With r2SCAN, we obtain for the Ca-Pd-Al compound Ca₃Pd₂Al₂ [Pbcm] a states at the Fermi level per eV per atom of its element (Ca 3d) of 0.29, a states at the Fermi level per eV per atom of its element (Pd 4d) of 0.13 and a states at the Fermi level per eV per atom of its element (Al 3p) of 0.85.
Calculations on YRu₂Al₂B (yttrium ruthenium aluminum boride) [P4/mmm] with r2SCAN yield a formation energy of -0.69 eV/atom.
With r2SCAN, we obtain for MgPdAu [Cm] a reflectance (450 nm) of 52 %, a reflectance (550 nm) of 59 %, a reflectance (633 nm) of 62 % and a reflectance (650 nm) of 63 %.
Calculations on Pt5Ag7 [P-3m1] with r²SCAN+D4 yield a volume of 16.0 Å³/atom.
With r2SCAN, we obtain for CmClF₂ [Cmcm] a volume of 17.2 Å³/atom.
With r2SCAN, we obtain for LiSr₄B₃N₆ [Im3̄m] a mean Bader charge (Li) of 0.91 e, a mean Bader charge (Sr) of 1.54 e, a mean Bader charge (B) of 2.08 e and a mean Bader charge (N) of -2.22 e.
With SevenNet-0 (machine-learned potential), we obtain for CeAg2Ga [Fm-3m] a volume of 21.5 Å³/atom.
Calculations on TaNbSe4 [P-6m2] with r²SCAN+rVV10 yield a resistivity times mean free path along worst axis of 117 ×10⁻¹⁶ Ω m² and a spin polarisation of current of 16 %.
With r²SCAN+rVV10, we obtain for SrAg₃Sb₂ (strontium silver antimonide) [C2/m] an interband ε2 (3 eV) of 16 and an interband ε2 (5 eV) of 6.9.
Calculations on MgTi₂O₄ (magnesium titanium oxide) [P1] with HSE06 yield a sizes of the largest moments within atomic spheres (Ti) of 0.69 μB.
Calculations on Fe2P-type Pd₂Si(0001)/tetragonal Sn(100) with r²SCAN+rVV10 yield a work of separation of 2.06 J/m², a shortest distance across of 2.70 Å and a contact potential of 0.60 eV.
With mTASK, we obtain for SnBiSe (tin bismuth selenide) [P3m1] an electron effective mass of 0.15 m_e.